| Crystal | Symmetry | Theory | Result |
|---|---|---|---|
| Sr4Pd3Au5Sn2Ge6 | Fmm2, No. 42 | DFT (PBEsol) | volume of the conventional unit cell (80 atoms) 1694 Å³; volume per atom 21.17 Å³ |
| CuAgBi | P1, No. 1 | r2SCAN+rVV10 | unit cell volume (78 atoms) 1657 Å³; volume per atom 21.24 Å³ |
| MgHgO2 | P3m1, No. 156 | SevenNet-l3i5 (machine-learned potential) | volume of the conventional unit cell 61.07 Å³; number of atoms in the cell 4; volume per atom 15.27 Å³ |
| Fe4CoNi15 | P4/mmm, No. 123 | SevenNet-l3i5 (machine-learned potential) | unit cell volume (Z = 1) 220.0 Å³ |